Computed values

Al2Te5 (space group Cmc21) by r2SCAN+rVV10 => volume of the unit cell (Z = 4) 920.0 Å³, volume per atom 32.86 Å³
In4Ag3LiBa2 (space group P-4m2) by MS-PBEl => volume of the unit cell (Z = 1) 271.5 Å³, volume per atom 27.15 Å³
Pt2NbMg (space group Cmmm) by MS-PBEl => volume of the unit cell (8 atoms) 125.8 Å³
Ba2TeS5 (space group Cmm2) by GGA-PBEsol => volume of the unit cell 394.9 Å³, number of formula units Z 2
Co4MnTiSi2 (space group P4/nmm) by GGA-PBEsol => volume of the unit cell 177.9 Å³, number of atoms in the cell 16
Mn5V4Nb (space group P4/mmm) by r²SCAN => volume of the unit cell 137.5 Å³, number of atoms in the cell 10
BiSrBS4 (space group C2/m) by PET-MAD-S 1.6 (machine-learned potential) => volume of the unit cell (28 atoms) 667.4 Å³
Zn4BeSe5 (space group R3m) by GGA-PBEsol => volume of the unit cell (hexagonal axes) 638.0 Å³, number of formula units Z 3
TiSnSi2O8 (space group Immm) by MACE-MPA-0 (machine-learned potential) => volume of the unit cell (24 atoms) 233.7 Å³
NiFeTi2 (space group P4/mmm) by r²SCAN => volume of the unit cell (4 atoms) 53.28 Å³
Gd6TeO12 (space group R-3) by r²SCAN => volume of the unit cell (hexagonal axes, Z = 3) 808.8 Å³, volume per atom 14.19 Å³
1T-VS2 (space group P-3m1) by r2SCAN+D3(BJ) => volume of the unit cell (3 atoms) 50.50 Å³, volume per atom 16.83 Å³
WSi (space group P-6m2) by rSCAN => volume of the unit cell (Z = 1) 29.72 Å³
AlSc2Se (space group R-3m) by r²SCAN => volume of the unit cell (hexagonal axes, 12 atoms) 253.6 Å³
LiVO3 (space group Pca21) by r2SCAN+U => volume of the unit cell (80 atoms) 938.4 Å³, volume per atom 11.73 Å³
PuHg2TlBr8 (space group P-1) by r2SCAN+rVV10 => volume of the unit cell (Z = 1) 407.9 Å³
AlIn7Ba4Te16 (space group Pm) by r2SCAN+rVV10 => volume of the unit cell 1052 Å³, number of formula units Z 1
BaVF6 (space group R-3m) by r2SCAN+rVV10 => volume of the unit cell (hexagonal axes) 330.4 Å³, number of atoms in the cell 24
TiZr3Sr4O12 (space group P-1) by r²SCAN => volume of the unit cell 268.0 Å³, number of formula units Z 1, volume per atom 13.40 Å³
Cs2SrThSe4 (space group P2/m) by r2SCAN+rVV10 => volume of the unit cell (8 atoms) 284.2 Å³
Al6CuNiPt2 (space group Cm) by GGA-PBEsol => volume of the unit cell 300.8 Å³, number of formula units Z 2
Cu2Pt8Ti (space group C2/m) by r²SCAN => volume of the unit cell (Z = 2) 322.1 Å³
GeS2 (space group P42/nmc) by LDA => volume of the unit cell (Z = 2) 123.2 Å³, volume per atom 20.53 Å³
ordered K0.5Na0.5CuSe (space group P-3m1) by r2SCAN+D3(BJ) => volume of the unit cell (6 atoms) 127.1 Å³